{"formula": "CoLi₂P₂O₇", "sg": "C2/c, #15", "xc": "r2SCAN+U", "3d orbital population per Co atom (occupied states)": 7.1, "mean energy of the filled cobalt 3d states measured from the valence band edge [eV]": -2.65, "3p orbital population per P atom (occupied states)": 1.1, "mean energy of the filled phosphorus 3p states measured from the valence band edge [eV]": -5.64, "2p orbital population per O atom (occupied states)": 5.1, "mean energy of the filled oxygen 2p states measured from the valence band edge [eV]": -3.35}
{"formula": "U₃BiN₄", "sg": "P4/mmm, #123", "xc": "DFT (r2SCAN)", "6s orbital population per Bi atom (occupied states)": 1.6, "centroid of the occupied Bi 6s PDOS (E_F = 0) [eV]": -10.67, "6p orbital population per Bi atom (occupied states)": 3.3, "centroid of the occupied Bi 6p PDOS (E_F = 0) [eV]": -2.04, "6d orbital population per U atom (occupied states)": 1.9, "centroid of the occupied U 6d PDOS (E_F = 0) [eV]": -4.12}
{"formula": "Sn₃Tl₂I₈", "sg": "C2/m, #12", "xc": "r2SCAN+rVV10", "6s orbital population per Tl atom (occupied states)": 2.0, "mean energy of the filled thallium 6s states measured from the valence band edge [eV]": -4.51, "6p orbital population per Tl atom (occupied states)": 0.9, "5s orbital population per Sn atom (occupied states)": 2.0, "mean energy of the filled tin 5s states measured from the valence band edge [eV]": -5.46, "5p orbital population per Sn atom (occupied states)": 1.7}
{"formula": "SnCuTi₄C₂", "sg": "P6̄m2, #187", "xc": "DFT (r2SCAN)", "3d orbital population per Ti atom (occupied states)": 2.8, "centroid of the occupied Ti 3d PDOS (E_F = 0) [eV]": -2.42, "3d orbital population per Cu atom (occupied states)": 9.7, "centroid of the occupied Cu 3d PDOS (E_F = 0) [eV]": -3.08, "5s orbital population per Sn atom (occupied states)": 1.4, "centroid of the occupied Sn 5s PDOS (E_F = 0) [eV]": -7.81}